crystal	space group	method	result
Ta<sub>5</sub>Nb<sub>5</sub>Rh<sub>2</sub>	C2/m	DFT (r2SCAN)	states at the Fermi level per eV per atom of its element (Ta 5d) 0.52; states at the Fermi level per eV per atom of its element (Nb 4d) 0.52; states at the Fermi level per eV per atom of its element (Rh 4d) 0.55
Ti<sub>4</sub>GaAl<sub>5</sub>	P4/m	DFT (r2SCAN)	states at the Fermi level per eV per atom of its element (Ti 3d) 1.04; states at the Fermi level per eV per atom of its element (Ga 4s) 0.033; states at the Fermi level per eV per atom of its element (Ga 4p) 0.22; states at the Fermi level per eV per atom of its element (Al 3p) 0.16
SrReON<sub>2</sub>	P1	DFT (r2SCAN)	states at the Fermi level per eV per atom of its element (Sr 4d) 0.034; states at the Fermi level per eV per atom of its element (Re 5d) 0.45; states at the Fermi level per eV per atom of its element (O 2p) 0.065; states at the Fermi level per eV per atom of its element (N 2p) 0.13
PdPt3Si2	Pmc21	DFT (r2SCAN)	states at the Fermi level per eV per atom of its element (Pd 4d) 0.10; states at the Fermi level per eV per atom of its element (Pt 5d) 0.10; states at the Fermi level per eV per atom of its element (Si 3p) 0.18
A15 V<sub>3</sub>As	Pm-3n	DFT (r2SCAN)	states at the Fermi level per eV per atom of its element (V 3d) 0.51; states at the Fermi level per eV per atom of its element (As 4s) 0.002; states at the Fermi level per eV per atom of its element (As 4p) 0.015
CaMnN2	Pnma	DFT (r2SCAN)	states at the Fermi level per eV per atom of its element (Ca 3d) 0.076; states at the Fermi level per eV per atom of its element (Mn 3d) 0.60; states at the Fermi level per eV per atom of its element (N 2p) 0.19
TiMnFeSb	F-43m	DFT (r2SCAN)	states at the Fermi level per eV per atom of its element (Ti 3d) 0.48; states at the Fermi level per eV per atom of its element (Mn 3d) 1.50; states at the Fermi level per eV per atom of its element (Fe 3d) 1.09; states at the Fermi level per eV per atom of its element (Sb 5s) 0.012; states at the Fermi level per eV per atom of its element (Sb 5p) 0.057
CoRh<sub>2</sub>IrO<sub>8</sub>	P2/m	r2SCAN+U	states at the Fermi level per eV per atom of its element (Co 3d) 0.19; states at the Fermi level per eV per atom of its element (Rh 4d) 0.70; states at the Fermi level per eV per atom of its element (Ir 5d) 0.80; states at the Fermi level per eV per atom of its element (O 2p) 0.30
Y<sub>2</sub>CoSi<sub>3</sub>	P6/mmm	DFT (r2SCAN)	states at the Fermi level per eV per atom of its element (Y 4d) 0.54; states at the Fermi level per eV per atom of its element (Co 3d) 0.97; states at the Fermi level per eV per atom of its element (Si 3p) 0.19
YFeAl<sub>4</sub>	P2<sub>1</sub>/m	DFT (r2SCAN)	states at the Fermi level per eV per atom of its element (Y 4d) 0.33; states at the Fermi level per eV per atom of its element (Fe 3d) 0.73; states at the Fermi level per eV per atom of its element (Al 3p) 0.16
Y<sub>3</sub>Cu<sub>2</sub>Au	P-3m1	DFT (r2SCAN)	states at the Fermi level per eV per atom of its element (Y 4d) 0.63; states at the Fermi level per eV per atom of its element (Cu 3d) 0.081; states at the Fermi level per eV per atom of its element (Au 5d) 0.075
NbNi<sub>2</sub>Rh	Pmmn	DFT (r2SCAN)	states at the Fermi level per eV per atom of its element (Nb 4d) 0.33; states at the Fermi level per eV per atom of its element (Ni 3d) 0.27; states at the Fermi level per eV per atom of its element (Rh 4d) 0.38
Pt<sub>2</sub>AuGa<sub>2</sub>	P4/mbm	DFT (r2SCAN)	states at the Fermi level per eV per atom of its element (Pt 5d) 0.17; states at the Fermi level per eV per atom of its element (Au 5d) 0.070; states at the Fermi level per eV per atom of its element (Ga 4s) 0.030; states at the Fermi level per eV per atom of its element (Ga 4p) 0.18
CoSnGe	F-43m	DFT (r2SCAN)	states at the Fermi level per eV per atom of its element (Co 3d) 0.74; states at the Fermi level per eV per atom of its element (Sn 5s) 0.031; states at the Fermi level per eV per atom of its element (Sn 5p) 0.25; states at the Fermi level per eV per atom of its element (Ge 4s) 0.043; states at the Fermi level per eV per atom of its element (Ge 4p) 0.30
NiRh<sub>2</sub>S<sub>4</sub>	Imma	DFT (r2SCAN)	states at the Fermi level per eV per atom of its element (Ni 3d) 0.44; states at the Fermi level per eV per atom of its element (Rh 4d) 0.64; states at the Fermi level per eV per atom of its element (S 3p) 0.33
YPtSn4	Cmcm	DFT (r2SCAN)	states at the Fermi level per eV per atom of its element (Y 4d) 0.58; states at the Fermi level per eV per atom of its element (Pt 5d) 0.23; states at the Fermi level per eV per atom of its element (Sn 5s) 0.093; states at the Fermi level per eV per atom of its element (Sn 5p) 0.33